rhombohedral MgPb4S4Se (R3m, #160)
functional: WC
remark: doubtful: it includes the strain energy of another functional's geometry
formation energy: -0.76 eV per atom

orthorhombic AgBiCaSiY4 (Fmmm, #69)
functional: PBEsol
formation energy: -0.59 eV per atom

tetragonal Cs4F10Np (I4/m, #87)
functional: r2SCAN
formation energy: -3.12 eV per atom

HfTa2O7 (Pnna)
functional: r2SCAN+rVV10
formation energy: -3.31 eV per atom

tetragonal AlGa2NP2 (I-4m2, #119)
functional: PET-OMat-S (machine-learned potential)
formation energy: -0.34 eV per atom

orthorhombic As2Ba2Mg (Cmc2_1, #36)
functional: MACE-MPA-0 (machine-learned potential)
formation energy: -1.03 eV per atom

tetragonal CaPtRuSi2 (I-4m2, #119)
functional: LDA
formation energy: -0.91 eV per atom

InBNAs (R3m)
functional: PET-OMat-S (machine-learned potential)
formation energy: -0.10 eV per atom

Na7Ba8AgTe8F8 (P-42m)
functional: r2SCAN+rVV10
formation energy: -2.49 eV per atom

monoclinic O3Pb2Ti (P2_1/m, #11), spin-unpolarized
functional: r2SCAN+U+rVV10
formation energy: -2.11 eV per atom

monoclinic As4Ba2CaGa2 (C2/m, #12)
functional: r2SCAN+rVV10
formation energy: -1.07 eV per atom

orthorhombic Mg3Se2Te (Cmc2_1, #36)
functional: r2SCAN+rVV10
formation energy: -1.30 eV per atom

Zr3PdIn4 (P4/mmm)
functional: r2SCAN
formation energy: -0.48 eV per atom

monoclinic Cl6Fr5Tl (C2/m, #12)
functional: r2SCAN+rVV10
formation energy: -2.04 eV per atom

monoclinic As2Ba4NPZn2 (Pm, #6)
functional: PBEsol+D3(BJ)
formation energy: -0.92 eV per atom

EuCoRh4P2 (Immm)
functional: r2SCAN
formation energy: -0.75 eV per atom

rhombohedral Mg4Se5Zn (R-3m, #166)
functional: PBEsol
formation energy: -1.08 eV per atom

monoclinic N6NpPu2Y3 (C2/m, #12)
functional: r2SCAN
formation energy: -1.76 eV per atom

monoclinic F8Ni2Sr (C2, #5)
functional: r2SCAN+U
formation energy: -2.52 eV per atom

trigonal Ga8Se5Te3 (P3m1, #156)
functional: rev-vdW-DF2
formation energy: -0.45 eV per atom

tetragonal HfNbPd (P4/nmm, #129)
functional: PBEsol
formation energy: -0.44 eV per atom

MgZn3S3Se (R3m)
functional: SOGGA
formation energy: -0.85 eV per atom

C14H20N2S2 (P21/c)
functional: r2SCAN+rVV10
formation energy: -0.09 eV per atom

orthorhombic Co3Ir5 (Cmmm, #65)
functional: r2SCAN
formation energy: 0.06 eV per atom

RhGeF6 (P-1)
functional: r2SCAN
formation energy: -2.16 eV per atom

orthorhombic Cu2S2Se2TiZn (Fmm2, #42)
functional: PET-OMat-S+D3(BJ) (machine-learned potential)
formation energy: -0.65 eV per atom

rhombohedral I12RuTb7 (R-3, #148)
functional: r2SCAN+rVV10
formation energy: -1.43 eV per atom

monoclinic Nb5Ti (C2/m, #12)
functional: PET-MAD-S 1.6 (machine-learned potential)
formation energy: 0.00 eV per atom

monoclinic Cl2K2N4O8Pt (P2_1/c, #14)
functional: r2SCAN
formation energy: -0.76 eV per atom

monoclinic Al4KNa3Se6 (C2/m, #12)
functional: r2SCAN+rVV10
formation energy: -1.14 eV per atom

monoclinic LaS5SiY (P2_1/c, #14)
functional: r2SCAN+rVV10
formation energy: -1.78 eV per atom

cubic Ru2WZn (Fm-3m, #225)
functional: r2SCAN
formation energy: -0.17 eV per atom